{"formula": "CsNb₁₆V₉Cr₁₂Si₆Sb₂", "sg": "P6̄m2, hexagonal", "xc": "r²SCAN", "surface energy of the lowest termination of the easiest face [J/m²]": 0.20, "work function of the lowest termination of the easiest face [eV]": 2.22}
{"formula": "Mn₃Al₂Ge", "sg": "Cmmm, orthorhombic", "xc": "r²SCAN", "surface energy of the lowest termination of the easiest face [J/m²]": 0.79, "work function of the lowest termination of the easiest face [eV]": 4.18}
{"formula": "HfNbGaC", "sg": "P6₃mc, hexagonal", "xc": "r²SCAN", "surface energy of the lowest termination of the easiest face [J/m²]": 1.99, "work function of the lowest termination of the easiest face [eV]": 3.99}